Simulation summary

| Formula | Case | Functional | Mobility of electrons at 600 K by AMSET along the second-best axis [cm²/(V s)] | Share of polar phonons in the pure crystal's scattering of electrons at 600 K [%] | Rate at which polar phonons scatter electrons in the pure crystal at 600 K [per ps] | Mobility with 10¹⁹ electrons per cm³ at 600 K by AMSET [cm²/(V s)] | Conductivity with 10¹⁹ electrons per cm³ at 600 K by AMSET [S/cm] | Peak power factor with electrons at 600 K by AMSET along the best axis [μW/(cm K²)] |
|---|---|---|---|---|---|---|---|---|
| Th3P4-type Th3Sb4 | temperature: 600, carriers: electrons, doping: 19 | r2SCAN | 130 | 96 | 31.1 | 125 | 725 | 29.7 |